Computed values

Q: What does DFT (r2SCAN) give for Pd3SrAs2 (C2/m)?
A: The Pd 4d PDOS per atom integrated over occupied states is 9.3, the E_F-referenced center of mass of the occupied Pd 4d partial DOS is -3.22 eV, the As 4s PDOS per atom integrated over occupied states is 1.7, the E_F-referenced center of mass of the occupied As 4s partial DOS is -11.66 eV, the As 4p PDOS per atom integrated over occupied states is 3.8 and the E_F-referenced center of mass of the occupied As 4p partial DOS is -3.93 eV.

Q: What does r²SCAN+rVV10 give for InK3Sb2 (Ibam)?
A: The K 3p PDOS per atom integrated over occupied states is 6.0, the band center ε_3p − E_VBM of occupied K states is -14.61 eV, the In 5s PDOS per atom integrated over occupied states is 1.1, the band center ε_5s − E_VBM of occupied In states is -5.21 eV, the In 5p PDOS per atom integrated over occupied states is 1.9 and the Sb 5s PDOS per atom integrated over occupied states is 1.7.

Q: What does r²SCAN+rVV10 give for Tc3Se4I (P2_1/c)?
A: The Tc 4d PDOS per atom integrated over occupied states is 5.8, the band center ε_4d − E_VBM of occupied Tc states is -2.91 eV, the Se 4p PDOS per atom integrated over occupied states is 4.3, the band center ε_4p − E_VBM of occupied Se states is -2.99 eV, the I 5p PDOS per atom integrated over occupied states is 5.2 and the band center ε_5p − E_VBM of occupied I states is -2.31 eV.

Q: What does DFT (r2SCAN) give for CoMn5 (C2/m)?
A: The Mn 3d PDOS per atom integrated over occupied states is 5.6, the E_F-referenced center of mass of the occupied Mn 3d partial DOS is -3.42 eV, the Co 3d PDOS per atom integrated over occupied states is 7.8 and the E_F-referenced center of mass of the occupied Co 3d partial DOS is -2.37 eV.

Q: What does r²SCAN+U give for SnNpBr6 (P-31c)?
A: The Br 4p PDOS per atom integrated over occupied states is 5.3 and the band center ε_4p − E_VBM of occupied Br states is -2.18 eV.

Q: What does r²SCAN+U+rVV10 give for KTlCo2Cl6 (C2/c)?
A: The K 3p PDOS per atom integrated over occupied states is 6.0, the band center ε_3p − E_VBM of occupied K states is -11.40 eV, the Tl 6s PDOS per atom integrated over occupied states is 2.0, the band center ε_6s − E_VBM of occupied Tl states is -2.90 eV, the Tl 6p PDOS per atom integrated over occupied states is 0.7 and the Co 3d PDOS per atom integrated over occupied states is 7.2.

Q: What does DFT (r2SCAN) give for HfZr2In (P4/mmm)?
A: The Hf 5d PDOS per atom integrated over occupied states is 3.0, the E_F-referenced center of mass of the occupied Hf 5d partial DOS is -1.46 eV, the Zr 4d PDOS per atom integrated over occupied states is 3.1, the E_F-referenced center of mass of the occupied Zr 4d partial DOS is -1.46 eV, the In 5s PDOS per atom integrated over occupied states is 1.1 and the E_F-referenced center of mass of the occupied In 5s partial DOS is -6.37 eV.

Q: What does DFT (r2SCAN) give for Sn2CdMgK4 (P-6m2)?
A: The Sn 5p PDOS per atom integrated over occupied states is 4.1 and the E_F-referenced center of mass of the occupied Sn 5p partial DOS is -1.21 eV.

Q: What does r²SCAN+U+rVV10 give for Rb2CoCl5 (P2/m)?
A: The Rb 4p PDOS per atom integrated over occupied states is 6.0, the band center ε_4p − E_VBM of occupied Rb states is -8.85 eV, the Co 3d PDOS per atom integrated over occupied states is 7.2, the band center ε_3d − E_VBM of occupied Co states is -3.33 eV, the Cl 3p PDOS per atom integrated over occupied states is 5.6 and the band center ε_3p − E_VBM of occupied Cl states is -1.63 eV.

Task: estimate the DFT (r2SCAN) result for Nb2BaN4 (Cc).
Answer: Ba 5p PDOS per atom integrated over occupied states 6.0, band center ε_5p − E_VBM of occupied Ba states -11.50 eV, Nb 4d PDOS per atom integrated over occupied states 3.0, band center ε_4d − E_VBM of occupied Nb states -2.90 eV, N 2p PDOS per atom integrated over occupied states 4.2 and band center ε_2p − E_VBM of occupied N states -1.96 eV

Q: What does DFT (r2SCAN) give for Ni8FeS8 (Fm-3m)?
A: The Ni 3d PDOS per atom integrated over occupied states is 8.7, the E_F-referenced center of mass of the occupied Ni 3d partial DOS is -2.47 eV, the Fe 3d PDOS per atom integrated over occupied states is 6.5, the E_F-referenced center of mass of the occupied Fe 3d partial DOS is -2.95 eV, the S 3p PDOS per atom integrated over occupied states is 4.6 and the E_F-referenced center of mass of the occupied S 3p partial DOS is -5.22 eV.

Q: What does DFT (r2SCAN) give for IrAgF5 (C2/c)?
A: The Ag 4d PDOS per atom integrated over occupied states is 9.9, the band center ε_4d − E_VBM of occupied Ag states is -1.15 eV, the Ir 5d PDOS per atom integrated over occupied states is 6.5, the band center ε_5d − E_VBM of occupied Ir states is -3.26 eV, the F 2p PDOS per atom integrated over occupied states is 5.6 and the band center ε_2p − E_VBM of occupied F states is -4.86 eV.

Task: estimate the DFT (r2SCAN) result for La4Zn3In (R-3m).
Answer: In 5s PDOS per atom integrated over occupied states 1.2, E_F-referenced center of mass of the occupied In 5s partial DOS -5.31 eV, In 5p PDOS per atom integrated over occupied states 2.2 and E_F-referenced center of mass of the occupied In 5p partial DOS -1.35 eV

Q: What does DFT (r2SCAN) give for Ni4UP2 (P4_2/mnm)?
A: The U 6d PDOS per atom integrated over occupied states is 3.2, the U 5f PDOS per atom integrated over occupied states is 2.9, the E_F-referenced center of mass of the occupied U 5f partial DOS is -1.01 eV, the Ni 3d PDOS per atom integrated over occupied states is 8.8, the E_F-referenced center of mass of the occupied Ni 3d partial DOS is -2.15 eV and the P 3p PDOS per atom integrated over occupied states is 3.6.

Task: estimate the DFT (r2SCAN) result for RhZrMg (Pnma).
Answer: Zr 4d PDOS per atom integrated over occupied states 3.2, E_F-referenced center of mass of the occupied Zr 4d partial DOS -2.19 eV, Rh 4d PDOS per atom integrated over occupied states 8.4 and E_F-referenced center of mass of the occupied Rh 4d partial DOS -2.79 eV

Q: What does DFT (r2SCAN) give for W2ScAgO8 (P1)?
A: The O 2p PDOS per atom integrated over occupied states is 4.8 and the band center ε_2p − E_VBM of occupied O states is -4.00 eV.

Task: estimate the DFT (r2SCAN) result for Bi2S3O12 (R-3c).
Answer: Bi 6s PDOS per atom integrated over occupied states 1.9, band center ε_6s − E_VBM of occupied Bi states -8.02 eV, Bi 6p PDOS per atom integrated over occupied states 1.1, band center ε_6p − E_VBM of occupied Bi states -5.96 eV, S 3p PDOS per atom integrated over occupied states 1.2 and band center ε_3p − E_VBM of occupied S states -6.31 eV

Q: What does DFT (r2SCAN) give for Eu2S3O12 (R-3c)?
A: The O 2p PDOS per atom integrated over occupied states is 4.8 and the band center ε_2p − E_VBM of occupied O states is -2.76 eV.

Task: estimate the DFT (r2SCAN) result for InNb4C2O (P-6m2).
Answer: Nb 4d PDOS per atom integrated over occupied states 3.7, E_F-referenced center of mass of the occupied Nb 4d partial DOS -3.44 eV, In 5s PDOS per atom integrated over occupied states 1.1, E_F-referenced center of mass of the occupied In 5s partial DOS -6.05 eV, In 5p PDOS per atom integrated over occupied states 2.1 and E_F-referenced center of mass of the occupied In 5p partial DOS -3.31 eV

Task: estimate the DFT (r2SCAN) result for GaInRh4Sc2 (P4/mmm).
Answer: Sc 3d PDOS per atom integrated over occupied states 1.8, E_F-referenced center of mass of the occupied Sc 3d partial DOS -2.89 eV, Rh 4d PDOS per atom integrated over occupied states 8.4, E_F-referenced center of mass of the occupied Rh 4d partial DOS -2.85 eV, In 5s PDOS per atom integrated over occupied states 1.1 and E_F-referenced center of mass of the occupied In 5s partial DOS -6.77 eV

Task: estimate the DFT (r2SCAN) result for In3Pd2La3 (C2/m).
Answer: In 5s PDOS per atom integrated over occupied states 1.2, E_F-referenced center of mass of the occupied In 5s partial DOS -5.54 eV, In 5p PDOS per atom integrated over occupied states 2.0 and E_F-referenced center of mass of the occupied In 5p partial DOS -1.84 eV

Task: estimate the DFT (r2SCAN) result for Pt3Cu3S8 (R-3m).
Answer: Cu 3d PDOS per atom integrated over occupied states 9.6, E_F-referenced center of mass of the occupied Cu 3d partial DOS -2.54 eV, Pt 5d PDOS per atom integrated over occupied states 8.2, E_F-referenced center of mass of the occupied Pt 5d partial DOS -4.74 eV, S 3p PDOS per atom integrated over occupied states 4.6 and E_F-referenced center of mass of the occupied S 3p partial DOS -4.27 eV

Task: estimate the DFT (r2SCAN) result for LaAgAu2Al2 (P-3m1).
Answer: Au 5d PDOS per atom integrated over occupied states 9.6, E_F-referenced center of mass of the occupied Au 5d partial DOS -5.42 eV, Al 3p PDOS per atom integrated over occupied states 2.4 and E_F-referenced center of mass of the occupied Al 3p partial DOS -3.36 eV

Q: What does DFT (r2SCAN) give for Pd5Te (C2/m)?
A: The Pd 4d PDOS per atom integrated over occupied states is 9.3, the E_F-referenced center of mass of the occupied Pd 4d partial DOS is -2.66 eV, the Te 5s PDOS per atom integrated over occupied states is 1.7, the E_F-referenced center of mass of the occupied Te 5s partial DOS is -13.02 eV, the Te 5p PDOS per atom integrated over occupied states is 3.8 and the E_F-referenced center of mass of the occupied Te 5p partial DOS is -5.64 eV.